Computed values

| Compound | Space group | Functional | Remark | Result |
|---|---|---|---|---|
| intermetallic TiTc$_2$Al | Fm$\bar{3}$m | r²SCAN | - | cell volume 229.6 Å³; number of formula units Z 4 |
| intermetallic SrMn$_2$Sn$_2$ | I4/mmm | PBEsol | - | cell volume (10 atoms) 229.0 Å³ |
| Ag2ZnSiSe4 | I-4 | HSE06 | - | cell volume (Z = 2) 390.4 Å³ |
| Dy1 Pd2 Sn1 | P6_3/mmc, no. 194 | r²SCAN | - | cell volume (Z = 2) 160.3 Å³; volume per atom 20.04 Å³ |
| Zn$_3$Zr$_2$TiN$_6$ (zinc zirconium titanium nitride) | C2/m | HSEsol+SOC | - | cell volume (24 atoms) 253.6 Å³; volume per atom 10.57 Å³ |
| MnRuAs$_4$ (manganese ruthenium arsenide) | P2$_1$2$_1$2 | r²SCAN | - | cell volume 208.9 Å³; number of formula units Z 2; volume per atom 17.41 Å³ |
| KCu$_4$S$_3$ (potassium copper sulfide) | P4/mmm | SCAN | - | cell volume 136.6 Å³; number of formula units Z 1 |
| Fr$_2$CuAgS$_4$ (francium copper silver sulfide) | Amm2 | PBEsol | - | cell volume 586.2 Å³; number of atoms in the cell 16; volume per atom 36.64 Å³ |
| LaLuAl$_2$O$_6$ (lanthanum lutetium aluminum oxide) | Imm2 | r²SCAN | - | cell volume 209.4 Å³; number of formula units Z 2; volume per atom 10.47 Å³ |
| Co$_3$Ni$_2$Si$_5$ (cobalt nickel silicide) | P4/mmm | PBEsol | - | cell volume 106.1 Å³; number of atoms in the cell 10 |
| AgScMnCl$_6$ (silver scandium manganese chloride) | P312 | HSE06 | - | cell volume 220.6 Å³; number of atoms in the cell 9 |
| SnPbGe7Si | Cm | PBEsol | - | cell volume (Z = 2) 503.7 Å³ |
| intermetallic Hf$_4$Zr$_2$CoBi$_2$ | Amm2 | r²SCAN | - | cell volume (Z = 2) 387.0 Å³ |
| MgTiRhGa | F-43m | HSE06 | - | cell volume 236.8 Å³; number of formula units Z 4 |
| intermetallic Co$_2$RuNiCu$_3$ | Amm2 | MACE-MPA-0 (machine-learned potential) | - | cell volume (28 atoms) 332.8 Å³ |
| L21 HfNi$_2$Ga | - | PET-OMAD-S (machine-learned potential) | - | cell volume (16 atoms) 216.6 Å³; volume per atom 13.54 Å³ |
| β-uranium(VI) oxide | P2$_1$ | r²SCAN+rVV10 | it relaxed far from the starting structure | cell volume 570.4 Å³; number of formula units Z 10 |
| intermetallic FeGaAl$_{11}$ | Cm | PBE | - | cell volume (26 atoms) 416.8 Å³ |
| PbLa$_3$O$_6$ (lead lanthanum oxide) | R$\bar{3}$ | r²SCAN | - | cell volume (hexagonal axes, Z = 6) 1081 Å³; volume per atom 18.02 Å³ |
| HfNbWC$_2$ (hafnium niobium tungsten carbide) | R3m | N12 | - | cell volume (hexagonal axes, Z = 3) 188.4 Å³ |
| intermetallic Hf$_2$AgCu | P4/mmm | r²SCAN | - | cell volume 71.72 Å³; number of atoms in the cell 4 |
| Pt2GeSi | P21/m | MACE-MPA-0 (machine-learned potential) | - | cell volume 127.6 Å³; number of formula units Z 2 |
| zinc-blende ScN | F-43m | PBE | - | cell volume (8 atoms) 117.3 Å³ |
| SmN (samarium nitride) | Fm$\bar{3}$m | r²SCAN | - | cell volume 129.8 Å³; number of formula units Z 4; volume per atom 16.22 Å³ |